Simulation summary

Within r²SCAN+rVV10, C5H3AgO3 (space group P21/c) is found to have an elastic constant C<sub>11</sub> of 48.3 GPa, an elastic constant C<sub>12</sub> of 16.1 GPa, an elastic constant C<sub>13</sub> of 16.4 GPa, an elastic constant C<sub>22</sub> of 21.6 GPa, an elastic constant C<sub>23</sub> of 19.9 GPa and an elastic constant C<sub>33</sub> of 29.3 GPa. Within HSE06 + SOC, n-type carriers in ilmenite-type AgSbO<sub>3</sub> is found to have a highest power factor normalised by the relaxation time at 300 K of 2.2 ×10¹⁰ W/(m K² s), a highest power factor normalised by the relaxation time at 600 K of 6.1 ×10¹⁰ W/(m K² s) and a highest power factor normalised by the relaxation time at 900 K of 11 ×10¹⁰ W/(m K² s).